Simulation summary

According to r²SCAN+U, VLi₄Cl₆F in #160 has a m(V) of 1.76 μ_B.
According to DFT (r2SCAN), PuTh₂Na₃N₆ in #12 has a m(Pu) of 1.45 μ_B.
At the DFT (r2SCAN) level, Ni7Au in Fm-3m shows a m(Au) of 0.12 μ_B.
According to DFT (r2SCAN), IrV₂Ti in #216 has a m(Ir) of 0.12 μ_B.
At the DFT (r2SCAN) level, Pd9Pt2Zn in P4/mmm shows a m(Pt) of 0.35 μ_B.
At the r²SCAN+U level, MgNiMnO₉P₂ in #62 shows a m(Ni) of -1.69 μ_B and a m(Mn) of 2.33 μ_B.
According to DFT (r2SCAN), Co₂SbTe in #187 has a m(Co) of 1.50 μ_B and a m(Sb) of -0.11 μ_B.
At the DFT (r2SCAN) level, Sn₂Ga₃CoLa₃ in #189 shows a m(La) of -0.03 μ_B and a m(Co) of 1.06 μ_B.
According to r²SCAN+U, SnCrLiF₆ in #149 has a m(Cr) of 2.41 μ_B.
According to DFT (r2SCAN), AuTcP₂O₈ in #2 has a m(Au) of -0.42 μ_B and a m(Tc) of 1.61 μ_B.
At the r²SCAN+rVV10 level, Pa₂RbBr₈ in #2 shows a m(Pa) of 1.31 μ_B.
At the DFT (r2SCAN) level, cubic Laves phase Mn₂U shows a m(U) of -2.50 μ_B and a m(Mn) of 3.00 μ_B.